- RbMnSn<sub>2</sub>I<sub>8</sub> (rubidium manganese tin iodide) (P-1, triclinic): r²SCAN+U+rVV10 theoretical energy gap 0.2 eV